DFT results

| formula | space group | theory | result |
|---|---|---|---|
| Cd2BeTe3 | P3m1 | LAK | volume of the conventional unit cell (6 atoms) 195.9 Å³ |
| Ni14MoV | Imm2 | r2SCAN | volume of the unit cell 346.1 Å³; number of formula units Z 2; volume per atom 10.82 Å³ |
| C4H14B5NO11 | P-1 | r²SCAN+rVV10 | unit-cell volume 611.8 Å³; number of formula units Z 2 |
| Mg3P2 | P-3m1 | PET-OMAD-S (machine-learned potential) | conventional cell volume (5 atoms) 96.11 Å³ |